First-principles data

Compound & Space group & Theory & Remark & Result \\
\hline
zinc-blende ZnTe(100) covered by antifluorite Ir2P(100) & - & r2SCAN+rVV10 with HSE06 band edges & this method failed a lab check: a barrier's change between two metals on one substrate & Schottky barrier Φ_n 1.83 eV; Schottky barrier Φ_p 0.21 eV \\
La3SnSb & Cmmm & r2SCAN+rVV10 & - & free-carrier plasma energy without interband screening 1.36 eV; minimum unscreened plasma energy over polarizations 1.06 eV; lowest plasmon energy ħω_pl 12.45 eV; α_s (opaque sample) 53 %; luminous transmittance of a 10 nm thick film 31 %; bandwidth of hyperbolic dispersion 0.00 eV \\